Ti4AlC2O (space group P-6m2)
functional: HSE
unit cell volume: 93.56 Å³
number of formula units Z: 1

LiIr (space group P-6m2)
functional: GGA-PBE
unit cell volume (Z = 1): 27.06 Å³

BiSbV2O8 (space group P2)
functional: HSE
unit cell volume: 207.9 Å³
number of atoms in the cell: 12

Ta5Rh4Pt (space group P4/mmm)
functional: MACE-MPA-0 (machine-learned potential)
cell volume V: 160.5 Å³
number of formula units Z: 1

Zr2SnGeO8 (space group I-42m)
functional: MACE-MPA-0 (machine-learned potential)
cell volume (24 atoms): 270.5 Å³

SrCa4P8 (space group C2/m)
functional: r²SCAN
cell volume: 601.4 Å³
number of formula units Z: 2
volume per atom: 23.13 Å³

Be4NpN4 (space group I4/m)
functional: r²SCAN
conventional cell volume (18 atoms): 151.4 Å³

Li2TaN2 (space group P-3m1)
functional: r²SCAN
cell volume: 46.10 Å³
number of atoms in the cell: 5

ZrSeN2S (space group I-4m2)
functional: GGA-PBE
unit cell volume: 163.7 Å³
number of atoms in the cell: 10

Ca2MnCoSi2 (space group P4/nmm)
functional: r²SCAN
unit cell volume: 233.6 Å³
number of formula units Z: 2

CdAsSe3 (space group R-3)
functional: PET-OMAD-S+D3(BJ) (machine-learned potential)
unit cell volume (hexagonal axes, Z = 6): 698.1 Å³

Fe15O16 (space group C2/m)
functional: r²SCAN+U
unit cell volume (62 atoms): 657.2 Å³

Ca2RhAl3 (space group P63/mmc)
functional: r²SCAN
cell volume (Z = 2): 236.3 Å³

Al3GaP4 (space group P-43m)
functional: GGA-PBEsol
cell volume: 163.1 Å³
number of formula units Z: 1

NiPtAg4Cu10 (space group Pm)
functional: EAM (force field)
volume of the unit cell: 216.1 Å³
number of formula units Z: 1

MgPb2S3 (space group Immm)
functional: CAM-B3LYP
unit cell volume: 290.5 Å³
number of formula units Z: 2

Mg3NiGa3 (space group P-62m)
functional: r²SCAN
cell volume V: 126.1 Å³
number of atoms in the cell: 7

PbMgS2 (space group R-3m)
functional: AM05
cell volume (hexagonal axes, Z = 3): 259.7 Å³

Zr3SiO8 (space group P2/m)
functional: CHGNet 0.3.0 (machine-learned potential)
unit cell volume: 142.9 Å³
number of atoms in the cell: 12

GdFeGe2 (space group Cmcm)
functional: HSE
remark: doubtful: it relaxed to a cell whose proportions differ from the given one's by over 8%
volume of the unit cell (Z = 4): 312.3 Å³

Cs2Hg6S7 (space group P42nm)
functional: AM05
volume of the conventional unit cell (Z = 2): 831.3 Å³
volume per atom: 27.71 Å³

CdMnTi2O6 (space group R3)
functional: SevenNet-l3i5 (machine-learned potential)
unit cell volume (hexagonal axes): 351.5 Å³
number of atoms in the cell: 30
volume per atom: 11.72 Å³

Ti3SiSe8 (space group C2/m)
functional: LDA
unit-cell volume: 495.3 Å³
number of atoms in the cell: 24

PdVSi2 (space group Pmc21)
functional: GGA-PBE
cell volume: 115.7 Å³
number of formula units Z: 2

PbCd4Te4Se (space group Imm2)
functional: r²SCAN
volume of the conventional unit cell (20 atoms): 723.7 Å³

Cr6S (space group P-31m)
functional: GAM
volume of the conventional unit cell (7 atoms): 84.85 Å³

KBa15Fe8S32 (space group Cm)
functional: r²SCAN+rVV10
volume of the unit cell (Z = 2): 2850 Å³

CaMgS2 (space group Cmcm)
functional: r²SCAN
unit-cell volume (Z = 4): 356.6 Å³

Cu2ZnSiTe2S2 (space group P1)
functional: r²SCAN
cell volume (8 atoms): 175.2 Å³
volume per atom: 21.90 Å³

Fe2Co3RuGe2 (space group P-4m2)
functional: r²SCAN
unit-cell volume: 96.56 Å³
number of atoms in the cell: 8

MgAl2 (space group P-3m1)
functional: EAM (force field)
unit cell volume (Z = 2): 110.2 Å³
volume per atom: 18.37 Å³

HfNb5CN5 (space group P3m1)
functional: r²SCAN
cell volume V (12 atoms): 132.2 Å³